Simulation summary

Ca₅P₃F [P6₃/mcm], free holes by r2SCAN + spin-orbit coupling -> largest ratio of power factor to scattering time at 300 K 2.1 ×10¹⁰ W/(m K² s), largest ratio of power factor to scattering time at 600 K 5.7 ×10¹⁰ W/(m K² s), largest ratio of power factor to scattering time at 900 K 10 ×10¹⁰ W/(m K² s)
ordered GeTe₀.₇₅S₀.₂₅ [P2/c], free holes by HSE06 + spin-orbit coupling -> largest ratio of power factor to scattering time at 300 K 30 ×10¹⁰ W/(m K² s), largest ratio of power factor to scattering time at 600 K 78 ×10¹⁰ W/(m K² s), largest ratio of power factor to scattering time at 900 K 120 ×10¹⁰ W/(m K² s)
Pr2O2Se [P-3m1], holes by HSE06 hybrid DFT -> largest ratio of power factor to scattering time at 300 K 13 ×10¹⁰ W/(m K² s), largest ratio of power factor to scattering time at 600 K 30 ×10¹⁰ W/(m K² s), largest ratio of power factor to scattering time at 900 K 43 ×10¹⁰ W/(m K² s)
ordered Cd₀.₅Zn₀.₅Te₀.₅Se₀.₅ [R3m], free holes by r2SCAN + spin-orbit coupling -> maximum PF/τ at 300 K with a Seebeck coefficient of at least 100 μV/K in magnitude 3.5 ×10¹⁰ W/(m K² s)
Sr₆CaSnB₆O₁₈ [R3̄], electrons in the conduction band by r2SCAN + spin-orbit coupling -> largest ratio of power factor to scattering time at 300 K 3.3 ×10¹⁰ W/(m K² s), largest ratio of power factor to scattering time at 600 K 8.4 ×10¹⁰ W/(m K² s), largest ratio of power factor to scattering time at 900 K 13 ×10¹⁰ W/(m K² s)
hexagonal LaO₃H₃, free holes by r2SCAN + spin-orbit coupling -> largest ratio of power factor to scattering time at 300 K 4.9 ×10¹⁰ W/(m K² s), largest ratio of power factor to scattering time at 600 K 13 ×10¹⁰ W/(m K² s), largest ratio of power factor to scattering time at 900 K 21 ×10¹⁰ W/(m K² s)
Sn₂ZnBeAs₄ [I4̄], free holes by r2SCAN + spin-orbit coupling (remark: The undoped crystal's own electrons and holes change the coefficient by 10 μV/K or more up to 10¹⁸ per cm³ at 900 K, and the second set's often at heavier doping and lower temperature too. Those values hang on the gap, and on giving electrons and holes the same relaxation time. r2SCAN usually makes a gap too narrow. HSE06 gives these bands a gap of 1.09 eV) -> maximum PF/τ at 300 K with a Seebeck coefficient of at least 100 μV/K in magnitude 6.2 ×10¹⁰ W/(m K² s), maximum PF/τ at 600 K with a Seebeck coefficient of at least 100 μV/K in magnitude 27 ×10¹⁰ W/(m K² s)
MgWO4 [P2/c], holes by HSE06 + spin-orbit coupling -> largest ratio of power factor to scattering time at 300 K 9.4 ×10¹⁰ W/(m K² s), largest ratio of power factor to scattering time at 600 K 26 ×10¹⁰ W/(m K² s), largest ratio of power factor to scattering time at 900 K 38 ×10¹⁰ W/(m K² s)
Zr₂BaLiF₁₁ [I4/m], electrons in the conduction band by HSE06 + spin-orbit coupling (remark: The electrons are so heavy that they may hop rather than move in bands, which the calculation assumes) -> largest ratio of power factor to scattering time at 300 K 2.2 ×10¹⁰ W/(m K² s), largest ratio of power factor to scattering time at 600 K 1.9 ×10¹⁰ W/(m K² s), largest ratio of power factor to scattering time at 900 K 2.7 ×10¹⁰ W/(m K² s)
KAsF₆ [R3̄], free holes by HSE06 + spin-orbit coupling (remark: The holes are so heavy that they may hop rather than move in bands, which the calculation assumes) -> largest ratio of power factor to scattering time at 300 K 8.1 ×10¹⁰ W/(m K² s), largest ratio of power factor to scattering time at 600 K 9.9 ×10¹⁰ W/(m K² s), largest ratio of power factor to scattering time at 900 K 9.7 ×10¹⁰ W/(m K² s)
In₂SrO₄ [Pnma], free holes by r2SCAN + spin-orbit coupling -> largest ratio of power factor to scattering time at 300 K 26 ×10¹⁰ W/(m K² s), largest ratio of power factor to scattering time at 600 K 29 ×10¹⁰ W/(m K² s), largest ratio of power factor to scattering time at 900 K 28 ×10¹⁰ W/(m K² s)
NaClO3 [P213], holes by r2SCAN + spin-orbit coupling (remark: The holes are so heavy that they may hop rather than move in bands, which the calculation assumes) -> largest ratio of power factor to scattering time at 300 K 13 ×10¹⁰ W/(m K² s), largest ratio of power factor to scattering time at 600 K 11 ×10¹⁰ W/(m K² s), largest ratio of power factor to scattering time at 900 K 9.3 ×10¹⁰ W/(m K² s)
Ga₂GeO₅ [Cmcm], electrons in the conduction band by HSE06 + spin-orbit coupling -> largest ratio of power factor to scattering time at 600 K 6.2 ×10¹⁰ W/(m K² s), largest ratio of power factor to scattering time at 900 K 11 ×10¹⁰ W/(m K² s)
ZrAg₂TeO₆ [R3̄], electrons in the conduction band by r2SCAN + spin-orbit coupling -> largest ratio of power factor to scattering time at 300 K 9.4 ×10¹⁰ W/(m K² s), largest ratio of power factor to scattering time at 600 K 29 ×10¹⁰ W/(m K² s), largest ratio of power factor to scattering time at 900 K 53 ×10¹⁰ W/(m K² s)
LiBeSb [P63mc], electrons by HSE06 + spin-orbit coupling -> largest ratio of power factor to scattering time at 300 K 20 ×10¹⁰ W/(m K² s), largest ratio of power factor to scattering time at 600 K 76 ×10¹⁰ W/(m K² s), largest ratio of power factor to scattering time at 900 K 150 ×10¹⁰ W/(m K² s)
RbSb4F13 [I4/m], holes by r2SCAN + spin-orbit coupling (remark: The holes are so heavy that they may hop rather than move in bands, which the calculation assumes) -> largest ratio of power factor to scattering time at 300 K 6.5 ×10¹⁰ W/(m K² s), largest ratio of power factor to scattering time at 600 K 8.7 ×10¹⁰ W/(m K² s), largest ratio of power factor to scattering time at 900 K 8.8 ×10¹⁰ W/(m K² s)
Cu₃POSe₃ [Cm], free holes by HSE06 + spin-orbit coupling -> largest ratio of power factor to scattering time at 300 K 3.6 ×10¹⁰ W/(m K² s), largest ratio of power factor to scattering time at 600 K 11 ×10¹⁰ W/(m K² s), largest ratio of power factor to scattering time at 900 K 22 ×10¹⁰ W/(m K² s)
GaCaLiN₂ [P2₁/c], electrons in the conduction band by HSE06 + spin-orbit coupling -> largest ratio of power factor to scattering time at 300 K 10 ×10¹⁰ W/(m K² s), largest ratio of power factor to scattering time at 600 K 32 ×10¹⁰ W/(m K² s), largest ratio of power factor to scattering time at 900 K 54 ×10¹⁰ W/(m K² s)
KInTe2 [I4/mcm], electrons by HSE06 + spin-orbit coupling -> maximum PF/τ at 300 K with a Seebeck coefficient of at least 100 μV/K in magnitude 2.5 ×10¹⁰ W/(m K² s), maximum PF/τ at 600 K with a Seebeck coefficient of at least 100 μV/K in magnitude 31 ×10¹⁰ W/(m K² s)
SnTi₂Ca₂O₈ [C2/m], electrons in the conduction band by r2SCAN + spin-orbit coupling -> largest ratio of power factor to scattering time at 300 K 14 ×10¹⁰ W/(m K² s), largest ratio of power factor to scattering time at 600 K 20 ×10¹⁰ W/(m K² s), largest ratio of power factor to scattering time at 900 K 21 ×10¹⁰ W/(m K² s)
Cu3PO4 [P-43m], electrons by HSE06 + spin-orbit coupling -> largest ratio of power factor to scattering time at 300 K 2.8 ×10¹⁰ W/(m K² s), largest ratio of power factor to scattering time at 600 K 7.9 ×10¹⁰ W/(m K² s), largest ratio of power factor to scattering time at 900 K 14 ×10¹⁰ W/(m K² s)
chalcopyrite InCuTe₂, free holes by r2SCAN + spin-orbit coupling (remark: The undoped crystal's own electrons and holes change the coefficient by 10 μV/K or more up to 10¹⁸ per cm³ at 600 K and up to 10¹⁹ at 900 K, and the second set's often at heavier doping and lower temperature too. Those values, of which some even have their sign reversed, hang on the gap, and on giving electrons and holes the same relaxation time. r2SCAN usually makes a gap too narrow. HSE06 gives these bands a gap of 0.80 eV) -> largest ratio of power factor to scattering time at 300 K 5.0 ×10¹⁰ W/(m K² s), largest ratio of power factor to scattering time at 600 K 18 ×10¹⁰ W/(m K² s), largest ratio of power factor to scattering time at 900 K 37 ×10¹⁰ W/(m K² s)
BaC₂ [C2/c], electrons in the conduction band by HSE06 + spin-orbit coupling -> largest ratio of power factor to scattering time at 300 K 3.9 ×10¹⁰ W/(m K² s), largest ratio of power factor to scattering time at 600 K 11 ×10¹⁰ W/(m K² s), largest ratio of power factor to scattering time at 900 K 22 ×10¹⁰ W/(m K² s)
beta-K2SO4-type Ba₂SiO₄, free holes by r2SCAN + spin-orbit coupling -> largest ratio of power factor to scattering time at 300 K 18 ×10¹⁰ W/(m K² s), largest ratio of power factor to scattering time at 600 K 25 ×10¹⁰ W/(m K² s), largest ratio of power factor to scattering time at 900 K 25 ×10¹⁰ W/(m K² s)